Computed values

* β-AlGaO3, electrons: HSE06 + spin-orbit coupling Seebeck coefficient at 300 K and a carrier concentration of 1e+18 cm⁻³ -358 μV/K, Seebeck coefficient at 300 K and a carrier concentration of 1e+19 cm⁻³ -172 μV/K, Seebeck coefficient at 300 K and a carrier concentration of 1e+20 cm⁻³ -50 μV/K
* sibirskite (BCaHO3), holes: HSE06 + spin-orbit coupling Seebeck coefficient at 300 K and a carrier concentration of 1e+18 cm⁻³ 733 μV/K, Seebeck coefficient at 300 K and a carrier concentration of 1e+19 cm⁻³ 534 μV/K, Seebeck coefficient at 300 K and a carrier concentration of 1e+20 cm⁻³ 338 μV/K, Seebeck coefficient at 300 K and a carrier concentration of 1e+21 cm⁻³ 154 μV/K